rhombohedral PbSnTe₂(01-18) surface [R3m, No. 160] (terminated by Pb over Te, from the bulk band edges) was studied in hybrid DFT (HSE06), where its E_vac − E_VBM equals 4.05 eV.
Pm-3m SrTiO3(100) on P-3m1 Nd2O3(0001) was studied in r²SCAN+rVV10, where its ideal work of separation equals 1.37 J m-2, its minimum interfacial distance equals 1.93 Å and its interface dipole potential step ΔV equals 0.152 eV.
Within hybrid DFT (HSE06), tetragonal AgF₈SrZn₂ [I-4, No. 82] is found to have a calculated band gap of 2.30 eV.
Zn2FeAl3O8 [R-3m] was studied in r²SCAN+U, where its V_zz(Zn) equals -0.76 ×10²¹ V/m², its Zn quadrupolar asymmetry parameter η_Q equals 0.00, its Zn NQCC (absolute value) equals 2.23 MHz, its highest NQR transition frequency for Zn equals 0.670 MHz, its V_zz(Fe) equals -4.33 ×10²¹ V/m² and its Fe quadrupolar asymmetry parameter η_Q equals 0.00.
Within HSEsol, PdPtFeTe6 [P312] is found to have a highest spin magnetic moment among all atomic sites of 0.052 μB.
Within DFT (r2SCAN), hexagonal Ge₂NiZr₆ [P-62m, No. 189] is found to have a G of 62.9 GPa, a Young's modulus of 162 GPa, a lateral contraction ratio ν of 0.28, a ρ of 7.03 g/cc, a bulk modulus of elasticity of 124 GPa and a universal anisotropy index A^U of 0.15.
When Fe0.625Ni0.375 (alloy) is measured, the saturation moment per atom is 1.914 μB (2 K, mean moment, mainly fcc). orthorhombic Fe₅Ni₃ [Fmmm, No. 69] was studied in r²SCAN + spin-orbit coupling, where its MAE per unit volume equals 0.74 MJ/m³, its MCA energy equals 0.053 meV per magnetic atom, its magnetocrystalline anisotropy field μ₀H_A equals 0.90 T, its magnetic hardness parameter √(K/(μ₀M_s²)) equals 0.47, its theoretical maximum energy product equals 833 kJ/m³ and its total spin magnetisation (μ₀M_spin) equals 2.06 T.
Within r²SCAN+D4, MgZn4Te5 [I-4m2] is found to have a lowest Γ-point phonon frequency excluding acoustic modes (imaginary reported as negative) of 38.31 cm-1, an average ε_∞ of 7.151 and a static refractive index n(0) averaged over directions of 2.674.